Simulation summary

rhombohedral Ba3Ir2O9 (space group No. 167) | DFT-r2SCAN | vibrational Helmholtz energy A_vib at 50 K 57 meV atom⁻¹ | vibrational Helmholtz energy A_vib at 100 K 54 meV atom⁻¹ | vibrational Helmholtz energy A_vib at 200 K 41 meV atom⁻¹ | vibrational Helmholtz energy A_vib at 298 K 19 meV atom⁻¹ | vibrational Helmholtz energy A_vib at 600 K -86 meV atom⁻¹ | vibrational Helmholtz energy A_vib at 1000 K -281 meV atom⁻¹
monoclinic NiV2O6 (space group No. 15) | r2SCAN+U | vibrational Helmholtz energy A_vib at 50 K 75 meV atom⁻¹ | vibrational Helmholtz energy A_vib at 100 K 73 meV atom⁻¹ | vibrational Helmholtz energy A_vib at 200 K 64 meV atom⁻¹ | vibrational Helmholtz energy A_vib at 298 K 47 meV atom⁻¹ | vibrational Helmholtz energy A_vib at 600 K -38 meV atom⁻¹ | vibrational Helmholtz energy A_vib at 1000 K -205 meV atom⁻¹
rhombohedral Li4SrP2 (space group No. 166) | DFT-r2SCAN | vibrational Helmholtz energy A_vib at 50 K 50 meV atom⁻¹ | vibrational Helmholtz energy A_vib at 100 K 48 meV atom⁻¹ | vibrational Helmholtz energy A_vib at 200 K 37 meV atom⁻¹ | vibrational Helmholtz energy A_vib at 298 K 18 meV atom⁻¹ | vibrational Helmholtz energy A_vib at 600 K -83 meV atom⁻¹ | vibrational Helmholtz energy A_vib at 1000 K -274 meV atom⁻¹
tetragonal Ba2HfVO6 (space group No. 139) | r2SCAN+U | vibrational Helmholtz energy A_vib at 50 K 56 meV atom⁻¹ | vibrational Helmholtz energy A_vib at 100 K 54 meV atom⁻¹ | vibrational Helmholtz energy A_vib at 200 K 43 meV atom⁻¹ | vibrational Helmholtz energy A_vib at 298 K 23 meV atom⁻¹ | vibrational Helmholtz energy A_vib at 600 K -75 meV atom⁻¹ | vibrational Helmholtz energy A_vib at 1000 K -261 meV atom⁻¹